Q: What does r2SCAN with spin–orbit coupling give for p-type transport in KH3PO3F (P21/c, No. 14) (remark: The holes are so heavy that they may hop rather than move in bands, which the calculation assumes)?
A: The Seebeck coefficient at 900 K (doping 1e+18 per cm³) is 790 μV/K, the Seebeck coefficient at 900 K (doping 1e+19 per cm³) is 592 μV/K, the Seebeck coefficient at 900 K (doping 1e+20 per cm³) is 393 μV/K and the Seebeck coefficient at 900 K (doping 1e+21 per cm³) is 189 μV/K.

Task: estimate the HSE06 with spin–orbit coupling result for free carriers (electrons) in SrPS4 (P-1, No. 2).
Answer: Seebeck coefficient at 900 K (doping 1e+18 per cm³) -748 μV/K, Seebeck coefficient at 900 K (doping 1e+19 per cm³) -549 μV/K, Seebeck coefficient at 900 K (doping 1e+20 per cm³) -350 μV/K and Seebeck coefficient at 900 K (doping 1e+21 per cm³) -148 μV/K

Q: What does r2SCAN with spin–orbit coupling give for p-type transport in ZrSrF6 (Cmme, No. 67)?
A: The Seebeck coefficient at 900 K (doping 1e+18 per cm³) is 847 μV/K, the Seebeck coefficient at 900 K (doping 1e+19 per cm³) is 649 μV/K, the Seebeck coefficient at 900 K (doping 1e+20 per cm³) is 450 μV/K and the Seebeck coefficient at 900 K (doping 1e+21 per cm³) is 255 μV/K.

Task: estimate the r2SCAN with spin–orbit coupling result for free carriers (electrons) in costibite CoSbS (Pmn21, No. 31) (remark: The undoped crystal's own electrons and holes change the coefficient by 10 μV/K or more up to 10²⁰ per cm³ at 300 K, up to 10²⁰ at 600 K and up to 10²¹ at 900 K, and the second set's often at heavier doping and lower temperature too. Those values, of which some even have their sign reversed, hang on the overlap, and on giving electrons and holes the same relaxation time. r2SCAN can close a real gap. HSE06 gives these bands a gap of 0.58 eV).
Answer: Seebeck coefficient at 900 K (doping 1e+18 per cm³) -8 μV/K, Seebeck coefficient at 900 K (doping 1e+19 per cm³) -12 μV/K, Seebeck coefficient at 900 K (doping 1e+20 per cm³) -46 μV/K and Seebeck coefficient at 900 K (doping 1e+21 per cm³) -146 μV/K

Q: What does HSE06 with spin–orbit coupling give for free carriers (electrons) in rock-salt LaP?
A: The Seebeck coefficient at 900 K (doping 1e+18 per cm³) is -62 μV/K, the Seebeck coefficient at 900 K (doping 1e+19 per cm³) is -84 μV/K and the Seebeck coefficient at 900 K (doping 1e+20 per cm³) is -143 μV/K.

Task: estimate the HSE06 with spin–orbit coupling result for free carriers (electrons) in In2Si2O7 (C2/m, No. 12).
Answer: Seebeck coefficient at 900 K (doping 1e+18 per cm³) -514 μV/K, Seebeck coefficient at 900 K (doping 1e+19 per cm³) -318 μV/K and Seebeck coefficient at 900 K (doping 1e+20 per cm³) -140 μV/K

Task: estimate the r2SCAN with spin–orbit coupling result for p-type transport in LiHSO4 (P21/c, No. 14) (remark: The holes are so heavy that they may hop rather than move in bands, which the calculation assumes).
Answer: Seebeck coefficient at 900 K (doping 1e+18 per cm³) 894 μV/K, Seebeck coefficient at 900 K (doping 1e+19 per cm³) 696 μV/K, Seebeck coefficient at 900 K (doping 1e+20 per cm³) 498 μV/K and Seebeck coefficient at 900 K (doping 1e+21 per cm³) 299 μV/K

Task: estimate the r2SCAN with spin–orbit coupling result for p-type transport in Hf3O3N2 (Cm, No. 8).
Answer: Seebeck coefficient at 900 K (doping 1e+18 per cm³) 798 μV/K, Seebeck coefficient at 900 K (doping 1e+19 per cm³) 600 μV/K, Seebeck coefficient at 900 K (doping 1e+20 per cm³) 402 μV/K and Seebeck coefficient at 900 K (doping 1e+21 per cm³) 208 μV/K

Task: estimate the r2SCAN with spin–orbit coupling result for electrons in 3R-MoTe2 (R3m) (remark: The undoped crystal's own electrons and holes change the coefficient by 10 μV/K or more up to 10¹⁹ per cm³ at 900 K, and the second set's often at heavier doping and lower temperature too. Those values hang on the gap, and on giving electrons and holes the same relaxation time. r2SCAN usually makes a gap too narrow. HSE06 gives these bands a gap of 1.18 eV).
Answer: Seebeck coefficient at 900 K (doping 1e+18 per cm³) -310 μV/K, Seebeck coefficient at 900 K (doping 1e+19 per cm³) -549 μV/K, Seebeck coefficient at 900 K (doping 1e+20 per cm³) -378 μV/K and Seebeck coefficient at 900 K (doping 1e+21 per cm³) -187 μV/K

Q: What does r2SCAN with spin–orbit coupling give for electrons in Hg2Cd2ZnSe5 (I-4m2) (remark: The undoped crystal's own electrons and holes change the coefficient by 10 μV/K or more up to 10¹⁸ per cm³ at 600 K and up to 10¹⁸ at 900 K, and the second set's often at heavier doping and lower temperature too. Those values hang on the gap, and on giving electrons and holes the same relaxation time. r2SCAN usually makes a gap too narrow. HSE06 gives these bands a gap of 0.68 eV)?
A: The Seebeck coefficient at 900 K (doping 1e+18 per cm³) is -144 μV/K and the Seebeck coefficient at 900 K (doping 1e+19 per cm³) is -125 μV/K.

Task: estimate the HSE06 with spin–orbit coupling result for p-type transport in Be2KB3O7 (C2/c, No. 15).
Answer: Seebeck coefficient at 900 K (doping 1e+18 per cm³) 834 μV/K, Seebeck coefficient at 900 K (doping 1e+19 per cm³) 635 μV/K, Seebeck coefficient at 900 K (doping 1e+20 per cm³) 437 μV/K and Seebeck coefficient at 900 K (doping 1e+21 per cm³) 240 μV/K

Q: What does r2SCAN with spin–orbit coupling give for free carriers (electrons) in Cu3PO4 (P-43m, No. 215) (remark: The undoped crystal's own electrons and holes change the coefficient by 10 μV/K or more up to 10²⁰ per cm³ at 300 K, up to 10²⁰ at 600 K and up to 10²⁰ at 900 K, and the second set's often at heavier doping and lower temperature too. Those values, of which some even have their sign reversed, hang on the overlap, and on giving electrons and holes the same relaxation time. r2SCAN can close a real gap. HSE06 gives these bands a gap of 1.15 eV)?
A: The Seebeck coefficient at 900 K (doping 1e+18 per cm³) is -20 μV/K, the Seebeck coefficient at 900 K (doping 1e+19 per cm³) is -21 μV/K, the Seebeck coefficient at 900 K (doping 1e+20 per cm³) is -24 μV/K and the Seebeck coefficient at 900 K (doping 1e+21 per cm³) is -42 μV/K.

Q: What does r2SCAN with spin–orbit coupling give for p-type transport in ordered Bi2Te2.5S0.5 (Cm, No. 8) (remark: The undoped crystal's own electrons and holes change the coefficient by 10 μV/K or more up to 10¹⁹ per cm³ at 300 K, up to 10²⁰ at 600 K and up to 10²⁰ at 900 K, and the second set's often at heavier doping and lower temperature too. Those values, of which some even have their sign reversed, hang on the gap, and on giving electrons and holes the same relaxation time. r2SCAN usually makes a gap too narrow. HSE06 gives these bands a gap of 0.04 eV)?
A: The Seebeck coefficient at 900 K (doping 1e+18 per cm³) is -6 μV/K, the Seebeck coefficient at 900 K (doping 1e+19 per cm³) is 9 μV/K, the Seebeck coefficient at 900 K (doping 1e+20 per cm³) is 121 μV/K and the Seebeck coefficient at 900 K (doping 1e+21 per cm³) is 99 μV/K.

Q: What does HSE06 with spin–orbit coupling give for p-type transport in LiK3P2O7 (C2221, No. 20) (remark: The holes are so heavy that they may hop rather than move in bands, which the calculation assumes)?
A: The Seebeck coefficient at 900 K (doping 1e+18 per cm³) is 848 μV/K, the Seebeck coefficient at 900 K (doping 1e+19 per cm³) is 649 μV/K, the Seebeck coefficient at 900 K (doping 1e+20 per cm³) is 451 μV/K and the Seebeck coefficient at 900 K (doping 1e+21 per cm³) is 251 μV/K.

Task: estimate the r2SCAN with spin–orbit coupling result for free carriers (electrons) in Cu2CsICl2 (P21/m, No. 11).
Answer: Seebeck coefficient at 900 K (doping 1e+18 per cm³) -530 μV/K, Seebeck coefficient at 900 K (doping 1e+19 per cm³) -334 μV/K and Seebeck coefficient at 900 K (doping 1e+20 per cm³) -153 μV/K

Task: estimate the HSE06 with spin–orbit coupling result for free carriers (electrons) in La2BaO4 (Pnma, No. 62).
Answer: Seebeck coefficient at 900 K (doping 1e+18 per cm³) -612 μV/K, Seebeck coefficient at 900 K (doping 1e+19 per cm³) -414 μV/K, Seebeck coefficient at 900 K (doping 1e+20 per cm³) -222 μV/K and Seebeck coefficient at 900 K (doping 1e+21 per cm³) -64 μV/K